Formula, Space group, System, Method, Formation energy [eV/atom]
AuCs3Ge4, Pmmn, -, r2SCAN, -0.35
ZnNa2Rb3F9, P-3m1, -, r2SCAN, -2.53
Mg3(BO3)(CO3)(OH), P21, -, HSE06, -2.29
AgGa0.367Al0.633O2, R-3m, randomly substituted solid solution, r2SCAN, -1.90